Q: What does r2SCAN give for HfCo4Zn intermetallic (F-43m, No. 216)?
A: The cell volume (24 atoms) is 307.2 Å³.

Task: estimate the r2SCAN result for K2LiTiCl6 (potassium lithium titanium chloride) (P-3m1, No. 164).
Answer: cell volume 250.5 Å³ and number of atoms in the cell 10